Calculated properties

1. Ac6CrSi2S14 (space group P1): r2SCAN+rVV10 dNN(Si–S) 2.10 Å, dNN(Cr–S) 2.51 Å, dNN(Ac–S) 2.92 Å